Calculated properties

- BaMnFeAs2 [I-4m2]: r2SCAN E_above_hull 40 meV atom⁻¹, E_coh 3.93 eV atom⁻¹, D_calc 5.91 g/cm3
- PbBi2MgO6 [R3]: r2SCAN E_above_hull 32 meV atom⁻¹, E_coh 4.12 eV atom⁻¹, D_calc 8.77 g/cm3, formation energy per atom including spin-orbit coupling -1.390 eV atom⁻¹
- C8H13N2O5P [Pc]: r2SCAN+rVV10 E_above_hull 235 meV atom⁻¹, E_coh 4.62 eV atom⁻¹, D_calc 1.62 g/cm3
- CsYP2Se5S2 [C2]: r2SCAN+rVV10 E_above_hull 38 meV atom⁻¹, E_coh 3.80 eV atom⁻¹, D_calc 3.77 g/cm3
- Rb2NaRhH6 [P-3m1]: r2SCAN E_above_hull 0.0 meV atom⁻¹, E_coh 2.61 eV atom⁻¹, D_calc 2.82 g/cm3
- TiNa2Sb2Se6 [C2/m, no. 12]: r2SCAN+rVV10 E_above_hull 25 meV atom⁻¹, E_coh 3.51 eV atom⁻¹, D_calc 4.81 g/cm3, formation energy per atom including spin-orbit coupling -0.871 eV atom⁻¹
- Am5As2O10Cl [C2/m, no. 12]: r2SCAN E_above_hull 1 meV atom⁻¹, E_coh 5.32 eV atom⁻¹, D_calc 9.22 g/cm3, formation energy per atom including spin-orbit coupling -2.752 eV atom⁻¹
- Na2Hg(HF2)F4 [Pnnm]: r2SCAN E_above_hull 40 meV atom⁻¹, E_coh 3.08 eV atom⁻¹, D_calc 4.53 g/cm3, formation energy per atom including spin-orbit coupling -2.065 eV atom⁻¹
- tolbachite (CuCl2) [C2/m]: r2SCAN+rVV10 E_above_hull 0.0 meV atom⁻¹, E_coh 3.06 eV atom⁻¹, D_calc 3.51 g/cm3 [expt.: cohesive energy 2.85 eV per atom (heats of formation), density 3.4 g/cm³ (tolbachite)]
- BiNd3O4Cl4 [Pmm2, no. 25]: r2SCAN (remark: 4f levels left out) E_above_hull 0.0 meV atom⁻¹, D_calc 6.26 g/cm3, formation energy per atom including spin-orbit coupling -2.873 eV atom⁻¹
- PtMg3H6 [Cmc2_1, no. 36]: r2SCAN E_above_hull 119 meV atom⁻¹, E_coh 2.74 eV atom⁻¹, D_calc 4.73 g/cm3, formation energy per atom including spin-orbit coupling -0.249 eV atom⁻¹
- double perovskite RuTmSr2O6: r2SCAN (remark: 4f levels left out) E_above_hull 0.0 meV atom⁻¹, D_calc 6.71 g/cm3, total moment (4f moments not included) 0.00 μB per formula unit
- C11H15BINO4 [P2_1, no. 4]: r2SCAN+rVV10 E_above_hull 186 meV atom⁻¹, E_coh 4.76 eV atom⁻¹, D_calc 1.89 g/cm3, formation energy per atom including spin-orbit coupling -0.406 eV atom⁻¹
- InZnTlS3 [P2_1/m, no. 11]: r2SCAN+rVV10 E_above_hull 75 meV atom⁻¹, E_coh 3.38 eV atom⁻¹, D_calc 5.57 g/cm3, formation energy per atom including spin-orbit coupling -0.698 eV atom⁻¹
- CrCs5Cl8 [Cmmm, no. 65]: r2SCAN+U+rVV10 E_above_hull 89 meV atom⁻¹, D_calc 2.75 g/cm3
- C12H10CdN2O8 [P2/c, no. 13]: r2SCAN+rVV10 E_above_hull 294 meV atom⁻¹, E_coh 4.99 eV atom⁻¹, D_calc 2.20 g/cm3